Computed values

crystal & symmetry & theory & remark & result \\
\hline
Rb1 Se6 Te2 & #166 & DFT (PBEsol) & - & unit cell volume (hexagonal axes, 54 atoms) 1825 Å³ \\
Cu1 Ir3 Mn4 Rh4 Si4 & #215 & DFT (PBEsol) & - & volume of the conventional unit cell 206.6 Å³; number of formula units Z 1 \\
alpha-Zn3P2 & P42/nmc & HSE06 hybrid DFT & - & conventional cell volume 745.9 Å³; number of atoms in the cell 40; volume per atom 18.65 Å³ \\
Hf1 S1 Se1 & #156 & PBE+D3(BJ) & - & conventional cell volume (Z = 1) 68.56 Å³; volume per atom 22.85 Å³ \\
Al1 Cu1 Zn2 & #65 & r2SCAN+SOC & - & unit cell volume (8 atoms) 110.3 Å³ \\
Cs2 Cu1 F12 Mn3 & #166 & PBE+U & - & unit cell volume (hexagonal axes, Z = 3) 908.3 Å³ \\
Cr1 Fe3 & #166 & DFT (PBE) & not the ground state & cell volume V (hexagonal axes, 12 atoms) 131.2 Å³ \\
Al7 Nb4 Ta2 & #166 & DFT (PBEsol) & - & cell volume V (hexagonal axes) 626.2 Å³; number of atoms in the cell 39 \\
Ba2 O4 Sb1 & #12 & r2SCAN meta-GGA & - & unit-cell volume (28 atoms) 485.8 Å³ \\
vacancy-ordered double perovskite Cs$_{2}$HfCl$_{6}$ & - & DFT (PBEsol) & - & unit cell volume 1110 Å³; number of atoms in the cell 36 \\
Ga5N2P3 & R3m & HISS & - & unit cell volume (hexagonal axes) 486.7 Å³; number of atoms in the cell 30; volume per atom 16.22 Å³ \\
Al2 P4 Sn1 Zn1 & #121 & r2SCAN meta-GGA & - & unit-cell volume 344.3 Å³; number of atoms in the cell 16 \\
S1 Se1 W1 & #156 & PBE+D3(BJ) & - & volume of the conventional unit cell (12 atoms) 222.6 Å³ \\
Ga2 In2 K1 & #139 & r2SCAN+rVV10 & - & unit cell volume 247.9 Å³; number of atoms in the cell 10 \\
Cd1 Ga4 O7 & #15 & r2SCAN meta-GGA & - & unit cell volume 636.0 Å³; number of atoms in the cell 48 \\
Ge1 Os4 Ti3 & #229 & DFT (PBEsol) & - & volume of the unit cell (Z = 2) 226.2 Å³; volume per atom 14.14 Å³ \\
B1 Ga1 N1 Sb1 & #156 & WC & - & unit cell volume 60.14 Å³; number of formula units Z 1; volume per atom 15.04 Å³ \\
CaCu2SiTe4 & I-42m & r2SCAN+D3(BJ)-ATM & - & volume of the conventional unit cell 464.7 Å³; number of formula units Z 2; volume per atom 29.05 Å³ \\
Au2 Hg1 S1 Se3 Si1 & #8 & HSE06 hybrid DFT & - & cell volume 417.1 Å³; number of formula units Z 2 \\
ScTiNi2Pd4 & P-4m2 & MACE-MPA-0 (machine-learned potential) & - & unit cell volume (Z = 1) 117.1 Å³ \\
Hf1 Pt2 S6 & #148 & r2SCAN+D3(BJ)-ATM & - & unit-cell volume (hexagonal axes) 558.6 Å³; number of atoms in the cell 27; volume per atom 20.69 Å³ \\
I4 Sn1 & #215 & r2SCAN+rVV10 & - & unit cell volume 225.2 Å³; number of formula units Z 1; volume per atom 45.03 Å³ \\
C1 Cr1 Nb1 & #156 & DFT (PBEsol) & - & unit-cell volume (Z = 1) 35.15 Å³ \\
As1 H6 Na1 O6 & #146 & r2SCAN+rVV10 & - & unit cell volume (hexagonal axes) 337.3 Å³; number of formula units Z 3 \\
B1 C1 Lu1 Ni1 & #129 & r2SCAN meta-GGA & - & volume of the unit cell 90.80 Å³; number of atoms in the cell 8 \\
Al1 O2 Rb1 & #227 & DFT (PBE) & - & unit cell volume 537.4 Å³; number of atoms in the cell 32; volume per atom 16.79 Å³ \\
Ag2 Cu1 Fe1 O4 & #12 & r2SCAN+U & - & cell volume V (16 atoms) 199.0 Å³ \\
H2 Np2 S1 Te1 & #164 & r2SCAN meta-GGA & - & unit cell volume 112.9 Å³; number of atoms in the cell 6 \\
Pt3 Si1 Y2 & #4 & r2SCAN meta-GGA & - & volume of the unit cell 231.1 Å³; number of atoms in the cell 12; volume per atom 19.26 Å³ \\
Mg1 Se3 Zn2 & #156 & TPSS & - & unit-cell volume 291.5 Å³; number of formula units Z 2 \\
B6 Fe4 La3 Ru4 & #42 & DFT (PBEsol) & - & conventional cell volume (Z = 4) 867.1 Å³ \\
Li2 O3 Pb1 & #15 & DFT (PBEsol) & - & cell volume V 256.5 Å³; number of formula units Z 4; volume per atom 10.69 Å³ \\